DFT results

## ThOTe [#129]
r2SCAN+rVV10 results
unit cell volume: 130.3 Å³
number of atoms in the cell: 6

## Ga2PN [#123]
MACE-MPA-0 (machine-learned potential) results
unit cell volume: 53.32 Å³
number of atoms in the cell: 4
volume per atom: 13.33 Å³

## Hf4Ga3Al [Pmm2]
r2SCAN results
unit cell volume: 149.2 Å³
number of atoms in the cell: 8

## Ag2ScGaSe2Te2 [C2]
PET-MAD-S 1.6 (machine-learned potential) results
unit cell volume (16 atoms): 464.8 Å³

## iron cobalt silicide Fe10Co3Si11 [#143]
r2SCAN results
unit cell volume: 263.3 Å³
number of formula units Z: 1

## Cs3Hg2MnCl9 [R-3m]
r2SCAN+U+rVV10 results
unit cell volume (hexagonal axes): 1322 Å³
number of atoms in the cell: 45

## magnesium nickel hafnium oxide MgNi7Hf4O16 [#166]
HSE06 results
unit cell volume (hexagonal axes, 84 atoms): 945.0 Å³
volume per atom: 11.25 Å³

## intermetallic Ag8Zn4Ga [#12]
r2SCAN results
unit cell volume: 420.4 Å³
number of formula units Z: 2

## NiPd3Zn [Cmmm]
r2SCAN results
unit cell volume (20 atoms): 276.6 Å³

## K4Na4O(O2)3 [P-6m2]
r2SCAN results
unit cell volume: 234.6 Å³
number of atoms in the cell: 15

## Cd5Se4Te [#160]
PBEsol results
unit cell volume (hexagonal axes, 30 atoms): 881.5 Å³

## lead hafnium titanium oxide Pb2HfTiO6 [#38]
PBEsol results
unit cell volume: 264.6 Å³
number of formula units Z: 2

## strontium titanium lead oxide SrTiPb2O6 [#216]
PBEsol results
unit cell volume (Z = 4): 537.0 Å³

## intermetallic NaSc5Ir4Au2 [#123]
r2SCAN results
unit cell volume: 212.5 Å³
number of formula units Z: 1
volume per atom: 17.71 Å³

## LaY5Sc2O12 [P1]
PET-MAD-S 1.6+D3(BJ) (machine-learned potential) results
unit cell volume: 286.9 Å³
number of formula units Z: 1
volume per atom: 14.34 Å³

## Zn4SbB3O10 [#8]
PBE results
unit cell volume (36 atoms): 431.0 Å³
volume per atom: 11.97 Å³

## LiNbO3-type TaLiO3
r2SCAN+rVV10 results
unit cell volume (hexagonal axes, Z = 6): 312.0 Å³

## barium germanide Ba3Ge4 [#71]
PBEsol results
unit cell volume: 414.8 Å³
number of atoms in the cell: 14

## In4SiGe3O14 [#166]
SevenNet-0+D3(BJ) (machine-learned potential) results
unit cell volume (hexagonal axes): 693.7 Å³
number of formula units Z: 3
volume per atom: 10.51 Å³

## NaTi2O4 [Fd-3m]
vdW-DF2 results
unit cell volume: 684.5 Å³
number of formula units Z: 8

## intermetallic FeNi2Ir2 [#166]
r2SCAN results
unit cell volume (hexagonal axes): 189.1 Å³
number of formula units Z: 3

## GeNb3C3Sn [P3m1]
rVV10 results
unit cell volume (Z = 1): 142.0 Å³
volume per atom: 17.76 Å³

## ReVS3Te [#156]
PBE+D3(BJ) results
unit cell volume (Z = 1): 112.6 Å³
volume per atom: 18.76 Å³

## Cd4OF6 [#137]
r2SCAN results
unit cell volume: 305.1 Å³
number of atoms in the cell: 22

## Ba2TiS2Te2 [I4/mmm]
PBEsol results
unit cell volume (14 atoms): 395.7 Å³
volume per atom: 28.26 Å³

## MoSiC2 [P63mc]
PBEsol results
unit cell volume (8 atoms): 91.97 Å³

## MnCoPd2Fe8 [I4mm]
MACE-MPA-0 (machine-learned potential) results
unit cell volume (24 atoms): 303.7 Å³

## Ba4O5H2 [#164]
r2SCAN+rVV10 results
unit cell volume: 198.2 Å³
number of formula units Z: 1
volume per atom: 18.02 Å³

## intermetallic Mg2InGa [#123]
r2SCAN results
unit cell volume (4 atoms): 82.44 Å³

## Sc3Co2Ni [P4/mmm]
r2SCAN results
unit cell volume: 93.35 Å³
number of atoms in the cell: 6

## intermetallic V2Ni9Sn [#123]
r2SCAN results
unit cell volume (Z = 1): 137.6 Å³

## ScSbS3 [#11]
r2SCAN+D4 results
unit cell volume (10 atoms): 233.7 Å³
volume per atom: 23.37 Å³